First-principles data

r²SCAN run on AuGa₂In (space group R3m) finished: V/N = 21 Å3/atom
r²SCAN run on AlGaPdRu (space group Pmmm) finished: incompressibility = 201 GPa
r2SCAN+U run on U2O5 (space group C2/c) finished: E_hull = 0.0 meV atom⁻¹, D_calc = 8.19 g cm⁻³ [expt.: U2O5 (monoclinic): density = 10.5 g/cm³]
r²SCAN run on Al₂GaRhSc₃Si₂ (space group Amm2) finished: real part of the dielectric function at 633 nm = 9.4, ε″(633 nm) = 21
r2SCAN+rVV10 run on NaPbLaBr6 (space group P-31c) finished: V/N = 34 Å3/atom
r2SCAN+rVV10 run on GdSb₂ (space group Cmce) finished: absolute value of the spin moment μ_S at the Gd site (SOC included) = 7.07 μB
r2SCAN+rVV10 run on amorphous Al38Si28Sr20Hf14 oxynitride with 22% N (remark: a learned potential made the glass) finished: material density = 4.20 g cm⁻³
r2SCAN+rVV10 run on SnGeSe4 (space group P-42c) finished: number of 5s electrons per tin atom in filled states = 1.3, centroid of the occupied Sn 5s PDOS (E_VBM = 0) = -7.94 eV, number of 5p electrons per tin atom in filled states = 2.0, number of 4s electrons per germanium atom in filled states = 1.3, centroid of the occupied Ge 4s PDOS (E_VBM = 0) = -9.57 eV, number of 4p electrons per germanium atom in filled states = 2.3
r2SCAN+SOC run on Au2SeS (space group Cm), electrons (remark: The undoped crystal's own electrons and holes change the coefficient by 10 μV/K or more up to 10¹⁸ per cm³ at 300 K, up to 10¹⁹ at 600 K and up to 10²⁰ at 900 K, and the second set's often at heavier doping and lower temperature too. Those values hang on the gap, and on giving electrons and holes the same relaxation time. r2SCAN usually makes a gap too narrow. HSE06 gives these bands a gap of 0.55 eV) finished: Seebeck coefficient (1e+18 cm⁻³ doping, 600 K) = -138 μV/K, Seebeck coefficient (1e+19 cm⁻³ doping, 600 K) = -233 μV/K, Seebeck coefficient (1e+20 cm⁻³ doping, 600 K) = -161 μV/K, Seebeck coefficient (1e+21 cm⁻³ doping, 600 K) = -47 μV/K
r²SCAN run on PdS₂Sc₆Se₃ (space group C2/m) finished: interband part of Im ε(ω) at a photon energy of 3 eV = 3.7, interband part of Im ε(ω) at a photon energy of 5 eV = 8.5
HSE run on Rb₂AgCmBr₆ (space group Fm3̄m) finished: computed E_g (direct) = 4.69 eV, computed band gap including spin-orbit coupling = 3.82 eV
r2SCAN+SOC run on H₄NaO₈PS (space group P2₁), electron carriers finished: Seebeck coefficient (1e+18 cm⁻³ doping, 300 K) = -412 μV/K, Seebeck coefficient (1e+19 cm⁻³ doping, 300 K) = -220 μV/K, Seebeck coefficient (1e+20 cm⁻³ doping, 300 K) = -72 μV/K
r2SCAN+U run on CrMoO₆Si (space group P4₂nm), at a temperature of 600 K finished: median free path of the heat carriers = 43 nm, median heat-carrier speed = 4.7 km s⁻¹, median phonon scattering time for heat-carrying modes = 8.6 ps
r²SCAN run on AgCuLa₂O₂S₂ (space group P4̄m2) finished: S quadrupolar coupling constant C_Q (absolute value) = 2.32 MHz, highest ν_NQR(S) = 1.22 MHz
r²SCAN run on Rh₂TiY (space group P4/mmm) finished: real part of the dielectric function at 633 nm = 4.1, ε″(633 nm) = 17
r²SCAN run on SrTeO4 (space group Pbcn), at 300 K finished: a-axis lattice thermal conductivity = 3.2 W/(m K), κ_lat (b axis) = 1.8 W/(m K), phonon thermal conductivity parallel to c = 3.9 W/(m K)
r2SCAN+SOC run on CsMnGa₂(PO₄)₃·2H₂O (space group C2/c) finished: spin-only magnetisation = 0.20 T
r2SCAN+rVV10 run on I₄Zr (space group C2/c) finished: shear elastic modulus = 7.1 GPa, Young's modulus (Y) = 17.8 GPa, Poisson's ratio σ = 0.25, D_calc = 4.88 g cm⁻³, bulk modulus = 11.9 GPa, universal elastic anisotropy index = 0.96 [expt.: I4Zr (phase not stated): density = 4.793 g/cm³]
r2SCAN+rVV10 run on AgSn₃Te₄ (space group P2/c) finished: avg. Bader vol. (Ag) = 21.3 Å^3, avg. Bader vol. (Sn) = 24.5 Å^3, avg. Bader vol. (Te) = 35.0 Å^3
r²SCAN run on HfO₇P₂ (space group P1̄) finished: ΔE_f = -2.9 eV/atom
rVV10+SOC run on INU (space group P4/nmm), 2D form, layer number N = 1 finished: net spin moment = 0.6 μB per atom
HSE03 run on Cd2ZnS3 (space group Pmn21) finished: computed minimum direct energy gap = 2.123 eV
r2SCAN+U+rVV10 run on CsAgCo2Cl8 (space group P1) finished: effective mass of electrons = 18.00 mₑ
GGA-PBEsol run on PdYZn (space group P6̄2m), (101̄0) facet, 18.7 Å thick film finished: E_surf = 1.5 J/m2